With HSE06+D3, we obtain for CdAl4As4Se [I-4] a ΔE_f of -0.52 eV atom⁻¹.
With DFT-LDA, we obtain for In2Ga2PAs3 [R3m] (remark: without LO-TO splitting) an ω_max(Γ) of 328 cm⁻¹.